## zinc-blende aluminum nitride, +3.38% shear strain between [110] and [001]
vdW-DF-cx results
energy relative to the unstrained structure: 6.761 meV/atom
tangential stress: 6.034 GPa

## VGaF3 [Pm-3m], +2% biaxial strain in the (001) plane
DFT (LDA) results
highest spin magnetic moment among all atomic sites: 2.095 μB